At the DFT-r2SCAN level, the lead cadmium telluride Pb3CdTe4 in Pmmm, orthorhombic (-2% biaxial strain in the (001) plane) shows a ⟨σ_∥⟩ (tension positive) of -1.870 GPa.